Compound & Symmetry & lab value & Theory & Result \\
\hline
MgAl6O10 & No. 8 & - & r²SCAN+U, scaled to measurement & Mn²⁺ luminescence energy from r2SCAN+U 2.38 eV \\
δ-MoN & P63mc & MoN (phase not stated): formation enthalpy = -70 kJ/mol & r²SCAN & ΔE_f -0.5 eV/atom \\
MnPt2Zn & I4/mmm & - & r²SCAN+SOC & magnetic anisotropy constant K 5.64 MJ/m³; magnetocrystalline anisotropy (MCA) 2.0 meV per magnetic atom \\
ordered In0.5Ga0.5F2 & No. 12 & - & r²SCAN shifted to the HSE06 gap & long-wavelength limit of the optical refractive index n_∞ 1.80; electronic dielectric constant 3.26; refractive index at a wavelength of 589 nm 1.87; zero-frequency electronic birefringence Δn(0) 0.144; optical anisotropy Δn (589 nm) 0.205; constringence 15 \\